monoclinic V₂RuGe (P2₁/m, #11) | DFT (r2SCAN) | interband contribution to ε2 at 0.5 eV 58 | interband contribution to ε2 at 0.75 eV 35 | interband contribution to ε2 at 1 eV 37 | interband contribution to ε2 at 1.25 eV 34 | interband contribution to ε2 at 1.5 eV 34 | interband contribution to ε2 at 2 eV 32
orthorhombic Sr₂Bi₃ (Pnna, #52) | r2SCAN+rVV10 | interband contribution to ε2 at 3 eV 12 | interband contribution to ε2 at 5 eV 6.7
hexagonal AlHf₃N₂ (P6₃/mmc, #194) | DFT (r2SCAN) | interband contribution to ε2 at 0.5 eV 39 | interband contribution to ε2 at 0.75 eV 40 | interband contribution to ε2 at 1 eV 23 | interband contribution to ε2 at 1.25 eV 22 | interband contribution to ε2 at 1.5 eV 31 | interband contribution to ε2 at 2 eV 35
tetragonal Hf₃MnRh₂ (P4/mmm, #123) | DFT (r2SCAN) | interband contribution to ε2 at 3 eV 17 | interband contribution to ε2 at 5 eV 13
monoclinic Sc₈Co₂Ru (C2/m, #12) | DFT (r2SCAN) | interband contribution to ε2 at 3 eV 18 | interband contribution to ε2 at 5 eV 6.6
orthorhombic SrY₂Se₃ (Immm, #71) | r2SCAN+rVV10 | interband contribution to ε2 at 0.5 eV 5.0 | interband contribution to ε2 at 0.75 eV 19 | interband contribution to ε2 at 1 eV 6.6 | interband contribution to ε2 at 1.25 eV 2.7 | interband contribution to ε2 at 1.5 eV 1.6 | interband contribution to ε2 at 2 eV 1.1
orthorhombic CaYPdGa (Amm2, #38) | DFT (r2SCAN) | interband contribution to ε2 at 3 eV 5.7 | interband contribution to ε2 at 5 eV 5.9
AgBr2 (C2/m) | r2SCAN+rVV10 | interband contribution to ε2 at 3 eV 0.93 | interband contribution to ε2 at 5 eV 0.80
Ti2CuGe2 (C2/m) | DFT (r2SCAN) | interband contribution to ε2 at 3 eV 15 | interband contribution to ε2 at 5 eV 12
tetragonal Ca₅Pt₂Ga (I4/mcm, #140) | DFT (r2SCAN) | interband contribution to ε2 at 0.5 eV 62 | interband contribution to ε2 at 0.75 eV 38 | interband contribution to ε2 at 1 eV 28 | interband contribution to ε2 at 1.25 eV 25 | interband contribution to ε2 at 1.5 eV 25 | interband contribution to ε2 at 2 eV 14
orthorhombic Sc₅As₄S (Immm, #71) | DFT (r2SCAN) | interband contribution to ε2 at 0.5 eV 1.9 | interband contribution to ε2 at 0.75 eV 1.5 | interband contribution to ε2 at 1 eV 3.0 | interband contribution to ε2 at 1.25 eV 6.9 | interband contribution to ε2 at 1.5 eV 8.5 | interband contribution to ε2 at 2 eV 10
cubic Ba₄Au (Pm-3m, #221) | DFT (r2SCAN) | interband contribution to ε2 at 3 eV 2.1 | interband contribution to ε2 at 5 eV 2.7
orthorhombic Ba₂Ag₃Zn₂ (Cmcm, #63) | DFT (r2SCAN) | interband contribution to ε2 at 0.5 eV 71 | interband contribution to ε2 at 0.75 eV 49 | interband contribution to ε2 at 1 eV 38 | interband contribution to ε2 at 1.25 eV 27 | interband contribution to ε2 at 1.5 eV 22 | interband contribution to ε2 at 2 eV 12
hexagonal Zn₂In₃ (P6₃/mmc, #194) | DFT (r2SCAN) | interband contribution to ε2 at 3 eV 7.3 | interband contribution to ε2 at 5 eV 2.1
CaAg5Al7 (Imm2) | DFT (r2SCAN) | interband contribution to ε2 at 3 eV 16 | interband contribution to ε2 at 5 eV 3.6
Ca2PdPt3Si4 (P-4m2) | DFT (r2SCAN) | interband contribution to ε2 at 0.5 eV 52 | interband contribution to ε2 at 0.75 eV 70 | interband contribution to ε2 at 1 eV 43 | interband contribution to ε2 at 1.25 eV 32 | interband contribution to ε2 at 1.5 eV 21 | interband contribution to ε2 at 2 eV 11
FeCo5Al4 (P4/mmm) | DFT (r2SCAN) | interband contribution to ε2 at 0.5 eV 49 | interband contribution to ε2 at 0.75 eV 36 | interband contribution to ε2 at 1 eV 25 | interband contribution to ε2 at 1.25 eV 25 | interband contribution to ε2 at 1.5 eV 21 | interband contribution to ε2 at 2 eV 19
PtIn5 (P21/m) | DFT (r2SCAN) | interband contribution to ε2 at 3 eV 9.7 | interband contribution to ε2 at 5 eV 4.0
Sr2PtSbN (P4/mmm) | r2SCAN+rVV10 | interband contribution to ε2 at 3 eV 9.9 | interband contribution to ε2 at 5 eV 5.5
hexagonal Mg₁₄CuZn (P-6m2, #187) | DFT (r2SCAN) | interband contribution to ε2 at 0.5 eV 73 | interband contribution to ε2 at 0.75 eV 85 | interband contribution to ε2 at 1 eV 111 | interband contribution to ε2 at 1.25 eV 62 | interband contribution to ε2 at 1.5 eV 37 | interband contribution to ε2 at 2 eV 12
rhombohedral Y₄RhCu₂Zn (R-3m, #166) | DFT (r2SCAN) | interband contribution to ε2 at 3 eV 9.3 | interband contribution to ε2 at 5 eV 8.9
hexagonal SrNiP (P6₃/mmc, #194) | DFT (r2SCAN) | interband contribution to ε2 at 3 eV 4.9 | interband contribution to ε2 at 5 eV 4.9
tetragonal SrLaBi (P4/nmm, #129) | r2SCAN+rVV10 | interband contribution to ε2 at 3 eV 17 | interband contribution to ε2 at 5 eV 6.0
rhombohedral La₂Mg₃Al (R-3m, #166) | DFT (r2SCAN) | interband contribution to ε2 at 3 eV 7.9 | interband contribution to ε2 at 5 eV 7.1
orthorhombic ScSn₃ (Cmcm, #63) | DFT (r2SCAN) | interband contribution to ε2 at 0.5 eV 73 | interband contribution to ε2 at 0.75 eV 64 | interband contribution to ε2 at 1 eV 57 | interband contribution to ε2 at 1.25 eV 50 | interband contribution to ε2 at 1.5 eV 40 | interband contribution to ε2 at 2 eV 28
hexagonal InSn₃ (P-6m2, #187) | DFT (r2SCAN) | interband contribution to ε2 at 0.5 eV 165 | interband contribution to ε2 at 0.75 eV 116 | interband contribution to ε2 at 1 eV 77 | interband contribution to ε2 at 1.25 eV 63 | interband contribution to ε2 at 1.5 eV 32 | interband contribution to ε2 at 2 eV 16
tetragonal La₂Ni₄Ge₃As (P4mm, #99) | DFT (r2SCAN) | interband contribution to ε2 at 0.5 eV 45 | interband contribution to ε2 at 0.75 eV 25 | interband contribution to ε2 at 1 eV 15 | interband contribution to ε2 at 1.25 eV 9.7 | interband contribution to ε2 at 1.5 eV 12 | interband contribution to ε2 at 2 eV 14
Sc3Ni2Ga3 (P-62m) | DFT (r2SCAN) | interband contribution to ε2 at 3 eV 13 | interband contribution to ε2 at 5 eV 7.7
orthorhombic In₃Ga₄Sn₄ (Amm2, #38) | DFT (r2SCAN) | interband contribution to ε2 at 0.5 eV 295 | interband contribution to ε2 at 0.75 eV 161 | interband contribution to ε2 at 1 eV 99 | interband contribution to ε2 at 1.25 eV 64 | interband contribution to ε2 at 1.5 eV 44 | interband contribution to ε2 at 2 eV 21
rhombohedral Y₃Pd₂Zn₇ (R-3m, #166) | DFT (r2SCAN) | interband contribution to ε2 at 3 eV 8.5 | interband contribution to ε2 at 5 eV 7.6
tetragonal BaAu₂SiTe₄ (I-42m, #121) | r2SCAN+rVV10 | interband contribution to ε2 at 0.5 eV 0.43 | interband contribution to ε2 at 0.75 eV 3.3 | interband contribution to ε2 at 1 eV 3.9 | interband contribution to ε2 at 1.25 eV 4.7 | interband contribution to ε2 at 1.5 eV 5.5 | interband contribution to ε2 at 2 eV 13
monoclinic Cs₃YTh₂S₆ (C2/m, #12) | r2SCAN+rVV10 | interband contribution to ε2 at 3 eV 0.38 | interband contribution to ε2 at 5 eV 5.6